Simulation summary

Task: estimate the DFT (PBEsol) result for Be₈HfSc₃ [Fmmm].
Answer: cell volume V 639.8 Å³ and number of formula units Z 4